Simulation summary

formula	space group	functional	result
Be2Sm2GeO7	P-421m, no. 113	DFT-r2SCAN	volume of the unit cell 273.1 Å³; number of atoms in the cell 24
Os3MnLi	P212121, no. 19	DFT-r2SCAN	volume of the unit cell (20 atoms) 283.6 Å³
Cd5Se4Te	R3m, no. 160	Hartree-Fock	volume of the unit cell (hexagonal axes) 978.6 Å³; number of formula units Z 3
Zn2Cu4Y3	C2/m, no. 12	DFT-PBEsol	volume of the unit cell (Z = 2) 323.4 Å³
Y3InN	Pm-3m	WC	volume of the unit cell (Z = 1) 107.7 Å³
MnWP2O8	P21/m, no. 11	r²SCAN+U	volume of the unit cell (24 atoms) 293.5 Å³; volume per atom 12.23 Å³
Co8V3Ti	P-4m2, no. 115	PET-OMat-S (machine-learned potential)	volume of the unit cell 140.5 Å³; number of atoms in the cell 12; volume per atom 11.71 Å³
WC-type VN	P-6m2	vdW-DF-cx	volume of the unit cell (Z = 1) 16.82 Å³; volume per atom 8.408 Å³
Ga2AsI	Cm, no. 8	r²SCAN+D3(BJ)	volume of the unit cell (Z = 6) 687.6 Å³
perovskite lanthanum rhodate	-	vdW-DF2	volume of the unit cell (Z = 4) 274.4 Å³
MgCa2F6	Immm, no. 71	r²SCAN+rVV10	volume of the unit cell 217.1 Å³; number of formula units Z 2; volume per atom 12.06 Å³
rubidium hexafluoroniobate	R-3, no. 148	DFT-r2SCAN	volume of the unit cell (hexagonal axes, Z = 3) 388.8 Å³
Ba2TlO3Br	P4/nmm	DFT-PBEsol	volume of the unit cell 287.9 Å³; number of formula units Z 2
ordered In0.5Ga0.5P0.5Sb0.5	P3m1, no. 156	PET-OMat-S (machine-learned potential)	volume of the unit cell (4 atoms) 112.7 Å³
scandium tantalate	Pnc2, no. 30	SevenNet-l3i5 (machine-learned potential)	volume of the unit cell 143.6 Å³; number of atoms in the cell 12
CuSn2	P-3m1, no. 164	DFT-PBEsol	volume of the unit cell 64.06 Å³; number of formula units Z 1
AlRh2Y2	Immm, no. 71	DFT-r2SCAN	volume of the unit cell 200.8 Å³; number of formula units Z 2; volume per atom 20.08 Å³
hafnium disulfide	Pa-3, no. 205	r²SCAN+D3(BJ)	volume of the unit cell 242.9 Å³; number of atoms in the cell 12
ZrTaSb	I4/mmm	DFT-r2SCAN	volume of the unit cell 252.8 Å³; number of formula units Z 4
Ti7Mg2O15	P21/m, no. 11	DFT-r2SCAN	volume of the unit cell (48 atoms) 548.6 Å³; volume per atom 11.43 Å³
Sr2Si3O8	P21/c, no. 14	DFT-HSE06	volume of the unit cell 769.6 Å³; number of formula units Z 4
V3GeN	Cmcm	DFT-r2SCAN	volume of the unit cell 234.5 Å³; number of formula units Z 4
Ga3Sr3Ge2SbO14	P321, no. 150	DFT-r2SCAN	volume of the unit cell (Z = 1) 312.1 Å³
AlFeSr2O6	Fm-3m, no. 225	r²SCAN+U	volume of the unit cell 432.4 Å³; number of atoms in the cell 40